Calculated properties

According to r2SCAN+rVV10, Se2Br2 (Pbcn) has a conventional cell volume of 506.6 Å³ and a number of atoms in the cell of 16.
According to r²SCAN, PdCuP2 (#164) has a conventional cell volume of 59.54 Å³ and a number of formula units Z of 1.
At the optB88-vdW level, wurtzite ZnO (P63mc) shows a conventional cell volume (Z = 2) of 48.34 Å³ and a volume per atom of 12.09 Å³.
According to DFT-LDA, CoAlO3 (#148) has a conventional cell volume (hexagonal axes) of 247.9 Å³, a number of atoms in the cell of 30 and a volume per atom of 8.263 Å³.
At the r²SCAN level, CrWOs6 (#164) shows a conventional cell volume of 223.9 Å³, a number of atoms in the cell of 16 and a volume per atom of 14.00 Å³.
At the r²SCAN level, TaZn2Al (#123) shows a conventional cell volume (Z = 1) of 59.60 Å³.
According to vdW-DF2, Hf2Ni6B (#225) has a conventional cell volume of 474.1 Å³ and a number of atoms in the cell of 36.
At the PET-OMat-S (machine-learned potential) level, RuCu (#221) shows a conventional cell volume (2 atoms) of 25.70 Å³.
According to revTPSS, α′-Ga2S3 (#9) has a conventional cell volume of 441.0 Å³, a number of formula units Z of 4 and a volume per atom of 22.05 Å³.
At the PET-OMat-S (machine-learned potential) level, Si4Ge7C5 (#6) shows a conventional cell volume (16 atoms) of 259.8 Å³.
According to r²SCAN, BaSbO3 (#148) has a conventional cell volume (hexagonal axes, 30 atoms) of 457.9 Å³.
At the r²SCAN level, Zr2AgAl3 (#194) shows a conventional cell volume of 214.2 Å³, a number of atoms in the cell of 12 and a volume per atom of 17.85 Å³.
At the PET-MAD-S 1.6 (machine-learned potential) level, Ba4H4AtCl3 (I4mm) shows a conventional cell volume (Z = 2) of 629.4 Å³.
According to r²SCAN, TaW3B4 (#25) has a conventional cell volume (8 atoms) of 84.40 Å³.
At the MS1 level, RhIn (#166) shows a conventional cell volume (hexagonal axes) of 97.97 Å³ and a number of atoms in the cell of 6.
According to r2SCAN+U, double perovskite Ba2ZnUO6 has a conventional cell volume of 592.8 Å³ and a number of formula units Z of 4.
At the PBE+U level, InFeF6 (#102) shows a conventional cell volume (Z = 2) of 238.1 Å³.
At the r²SCAN level, Sr2FeCrAsO3 (#129) shows a conventional cell volume (Z = 2) of 244.2 Å³ and a volume per atom of 15.26 Å³.
According to rev-vdW-DF2, h-BN (P63/mmc) has a conventional cell volume (4 atoms) of 35.98 Å³.
According to TPSS, TaTiCN (P4/mmm) has a conventional cell volume of 41.72 Å³ and a number of formula units Z of 1.
According to GGA-PBEsol, Ga2Ge2O7 (#12) has a conventional cell volume of 249.9 Å³ and a number of atoms in the cell of 22.
At the r2SCAN+rVV10 level, KInBiH (P3m1) shows a conventional cell volume (4 atoms) of 113.3 Å³.
According to GFN1-xTB (tight binding), 3C-GeC has a conventional cell volume of 99.36 Å³ and a number of atoms in the cell of 8.
According to SevenNet-0+D3(BJ) (machine-learned potential), CuInS2 (#40) has a conventional cell volume (Z = 8) of 665.5 Å³ and a volume per atom of 20.80 Å³.